Q: What does HSE06 give for AgAlGeS₄ (space group I4̄)?
A: The theoretical least direct gap is 3.60 eV and the theoretical band gap with spin-orbit coupling is 3.34 eV.

Q: What does HSE06 give for Na2HgS2 (space group Pbca)?
A: The theoretical least direct gap is 3.34 eV, the theoretical band gap with spin-orbit coupling is 3.30 eV and the theoretical least direct gap with spin-orbit coupling is 3.35 eV.